compound; symmetry; functional; result
CePtIn; P-62m; r2SCAN; In quadrupolar asymmetry parameter η_Q 0.91
Au6Sn12Ge; R-3; r2SCAN; Ge quadrupolar asymmetry parameter η_Q 0.00
Lu₂CdS₄ thiospinel; -; r2SCAN; "S quadrupolar asymmetry parameter η_Q 0.00; modulus of the sulfur nuclear quadrupole coupling e²Qq/h 9.00 MHz; highest nuclear quadrupole resonance frequency of sulfur 4.50 MHz"
rhombohedral Ca₃Pt₇B₂; R-3m; r2SCAN; B quadrupolar asymmetry parameter η_Q 0.00
cubic RbLi₄Cu₃F₁₂; Im-3; r2SCAN; "Cu quadrupolar asymmetry parameter η_Q 0.00; modulus of the copper nuclear quadrupole coupling e²Qq/h 92.4 MHz; highest nuclear quadrupole resonance frequency of copper 46.2 MHz; fluorine electric field gradient (V_zz) 12.0 ×10²¹ V/m²; F quadrupolar asymmetry parameter η_Q 0.31"
cubic Ba₄GaNb₃O₁₂; Im-3m; r2SCAN; "Nb quadrupolar asymmetry parameter η_Q 0.00; modulus of the niobium nuclear quadrupole coupling e²Qq/h 8.25 MHz; highest nuclear quadrupole resonance frequency of niobium 1.38 MHz"
tetragonal Hf₂MnAu; P4/mmm; r2SCAN; "Hf quadrupolar asymmetry parameter η_Q 0.00; manganese electric field gradient (V_zz) 1.17 ×10²¹ V/m²; Mn quadrupolar asymmetry parameter η_Q 0.00"
trigonal CsLiTeI₆; P312; r2SCAN+rVV10; "Te quadrupolar asymmetry parameter η_Q 0.00; iodine electric field gradient (V_zz) 61.2 ×10²¹ V/m²; I quadrupolar asymmetry parameter η_Q 0.17; modulus of the iodine nuclear quadrupole coupling e²Qq/h 1018 MHz; highest nuclear quadrupole resonance frequency of iodine 304 MHz"
cubic NdRu₄Sb₁₂; Im-3; r2SCAN; "Sb quadrupolar asymmetry parameter η_Q 0.42; modulus of the antimony nuclear quadrupole coupling e²Qq/h 251 MHz; highest nuclear quadrupole resonance frequency of antimony 72.8 MHz"
cubic nickel orthotitanate; Fd-3m; r2SCAN+U; "O quadrupolar asymmetry parameter η_Q 0.00; modulus of the oxygen nuclear quadrupole coupling e²Qq/h 1.17 MHz; highest nuclear quadrupole resonance frequency of oxygen 0.351 MHz"
InGa3N4; P-43m; r2SCAN; "N quadrupolar asymmetry parameter η_Q 0.00; modulus of the nitrogen nuclear quadrupole coupling e²Qq/h 0.627 MHz; highest nuclear quadrupole resonance frequency of nitrogen 0.470 MHz"